SevenNet-0 (machine-learned potential) run on rhombohedral Zr2SiN4 (space group R3m) finished: conventional cell volume (hexagonal axes, 42 atoms) = 508.7 Å³
LDA run on tetragonal sodium silver bismuth sulfide NaAg2BiS4 (space group I-42m) finished: unit cell volume = 392.0 Å³, number of atoms in the cell = 16, volume per atom = 24.50 Å³
GGA-PBEsol run on monoclinic barium tin sulfide BaSn2S3 (space group C2/c) finished: volume of the unit cell = 731.4 Å³, number of atoms in the cell = 24
r²SCAN run on cubic perovskite SrSiO3 finished: unit cell volume = 49.12 Å³, number of formula units Z = 1, volume per atom = 9.825 Å³